Compound	Space group	Theory	Excess of the minimum direct energy gap over E_g as predicted by the optimally tuned hybrid [eV]
Ag2 O3	#43	an optimally tuned hybrid (PBE-based, with a spin-orbit correction)	0.16
Cs1 Cu1 Hf1 S3	#63	an optimally tuned hybrid (PBE-based, with a spin-orbit correction)	0.00